Calculated properties

crystal; space group; method; E_hull [meV/atom]; cohesive energy per atom [eV/atom]; DOS(EF) [per eV per atom]; Sommerfeld parameter γ from the bare DOS at EF [mJ/(mol K²)]; mass per unit volume [g/cm³]
SrLa2Zn; P4mm; r²SCAN; 82; 2.88; 0.94; 8.92; 5.08